Computed values

HfGeSe [P4/nmm] was studied in r2SCAN, where its Ge–Ge nearest-neighbor distance equals 2.62 Å and its nearest-neighbour bond length d(Hf–Se) equals 2.80 Å.
Within r2SCAN, orthorhombic Mg2MnGaN4 [No. 31] is found to have a nearest-neighbour bond length d(Mn–N) of 1.76 Å, a nearest-neighbour bond length d(Ga–N) of 1.92 Å and a nearest-neighbour bond length d(Mg–N) of 2.04 Å.
Within r2SCAN, YSc2Zr2 [P4/mbm] is found to have a Zr–Zr nearest-neighbor distance of 3.00 Å, a nearest-neighbour bond length d(Sc–Zr) of 3.05 Å and a nearest-neighbour bond length d(Y–Zr) of 3.44 Å.
Within r2SCAN, tetragonal Ti2Mo [No. 139] is found to have a nearest-neighbour bond length d(Ti–Mo) of 2.70 Å.
cubic RuSi64 [No. 215] was studied in r2SCAN, where its Si–Si nearest-neighbor distance equals 2.32 Å and its nearest-neighbour bond length d(Ru–Si) equals 2.44 Å.
Within r2SCAN, orthorhombic PbPdO2 [No. 74] is found to have a nearest-neighbour bond length d(Pd–O) of 2.04 Å and a nearest-neighbour bond length d(Pb–O) of 2.35 Å.
Cs2PoF6 [P-3m1] was studied in r2SCAN, where its nearest-neighbour bond length d(Po–F) equals 2.15 Å and its nearest-neighbour bond length d(Cs–F) equals 3.07 Å.
orthorhombic Ca3MgAu2 [No. 71] was studied in r2SCAN, where its nearest-neighbour bond length d(Ca–Au) equals 2.98 Å and its nearest-neighbour bond length d(Mg–Au) equals 3.09 Å.
monoclinic La3Ir2Ga4 [No. 12] was studied in r2SCAN, where its nearest-neighbour bond length d(Ir–Ga) equals 2.49 Å, its nearest-neighbour bond length d(La–Ir) equals 3.08 Å and its nearest-neighbour bond length d(La–Ga) equals 3.18 Å.
orthorhombic Mo2Co3Ir3 [No. 38] was studied in r2SCAN, where its nearest-neighbour bond length d(Mo–Ir) equals 2.58 Å, its nearest-neighbour bond length d(Mo–Co) equals 2.59 Å and its nearest-neighbour bond length d(Co–Ir) equals 2.61 Å.
Within r2SCAN+U, monoclinic NaCo2(SeO4)2(OH)·H2O [No. 8] is found to have a nearest-neighbour bond length d(H–O) of 0.97 Å, a nearest-neighbour bond length d(Se–O) of 1.62 Å, a nearest-neighbour bond length d(Co–O) of 2.01 Å and a nearest-neighbour bond length d(Na–O) of 2.41 Å.
tetragonal Mn3FeCo4 [No. 123] was studied in r2SCAN, where its nearest-neighbour bond length d(Fe–Co) equals 2.44 Å and its nearest-neighbour bond length d(Mn–Co) equals 2.46 Å.
AgMnSe2 [R3m] was studied in r2SCAN, where its nearest-neighbour bond length d(Ag–Se) equals 2.52 Å and its nearest-neighbour bond length d(Mn–Se) equals 2.56 Å.
Mo6Fe7 [R-3m] was studied in r2SCAN, where its Fe–Fe nearest-neighbor distance equals 2.38 Å, its Mo–Mo nearest-neighbor distance equals 2.41 Å and its nearest-neighbour bond length d(Mo–Fe) equals 2.66 Å.
orthorhombic TaCo2B3 [No. 62] was studied in r2SCAN, where its B–B nearest-neighbor distance equals 1.75 Å, its nearest-neighbour bond length d(Co–B) equals 2.01 Å and its nearest-neighbour bond length d(Ta–B) equals 2.41 Å.
triclinic SrCu(SO4)2 [No. 2] was studied in r2SCAN, where its nearest-neighbour bond length d(S–O) equals 1.46 Å, its nearest-neighbour bond length d(Cu–O) equals 1.98 Å and its nearest-neighbour bond length d(Sr–O) equals 2.74 Å.
Within r2SCAN+U+rVV10, monoclinic C6H12CaMnO12 [No. 15] is found to have a nearest-neighbour bond length d(H–O) of 0.97 Å, a nearest-neighbour bond length d(H–C) of 1.09 Å, a nearest-neighbour bond length d(C–O) of 1.25 Å, a nearest-neighbour bond length d(Mn–O) of 2.14 Å and a nearest-neighbour bond length d(Ca–O) of 2.38 Å.
orthorhombic Nd3Ir [No. 62] was studied in r2SCAN, where its nearest-neighbour bond length d(Nd–Ir) equals 2.84 Å.
monoclinic Ba2LuAg5S6 [No. 12] was studied in r2SCAN, where its nearest-neighbour bond length d(Ag–S) equals 2.39 Å, its nearest-neighbour bond length d(Lu–S) equals 2.73 Å and its nearest-neighbour bond length d(Ba–S) equals 3.15 Å.
Sc3SbP [Pmmn] was studied in r2SCAN, where its nearest-neighbour bond length d(Sc–P) equals 2.63 Å and its nearest-neighbour bond length d(Sc–Sb) equals 2.90 Å.
Ca2Ir2In3Ga [Cm] was studied in r2SCAN, where its nearest-neighbour bond length d(Ir–Ga) equals 2.58 Å, its nearest-neighbour bond length d(Ir–In) equals 2.71 Å and its nearest-neighbour bond length d(Ca–Ir) equals 2.91 Å.
Within r2SCAN, Ti5Ta2Mo5 [C2/m] is found to have a nearest-neighbour bond length d(Ti–Mo) of 2.61 Å, a nearest-neighbour bond length d(Ta–Mo) of 2.63 Å and a Mo–Mo nearest-neighbor distance of 2.65 Å.
Within r2SCAN+rVV10, monoclinic C6N4S2Cl2 [No. 14] is found to have a nearest-neighbour bond length d(C–N) of 1.35 Å, a C–C nearest-neighbor distance of 1.40 Å, a nearest-neighbour bond length d(N–S) of 1.60 Å and a nearest-neighbour bond length d(C–Cl) of 1.70 Å.
SrCoN [Pnma] was studied in r2SCAN, where its nearest-neighbour bond length d(Co–N) equals 1.83 Å and its nearest-neighbour bond length d(Sr–N) equals 2.63 Å.